HgPb2I4 (No. 12) was studied in r²SCAN, where its hole effective mass m_h* harmonically averaged over directions equals 0.860 m_e. Within rev-vdW-DF2, NaSrPbNbO6 (No. 216) (remark: doubtful) is found to have a hole effective mass m_h* harmonically averaged over directions of 1.467 m_e.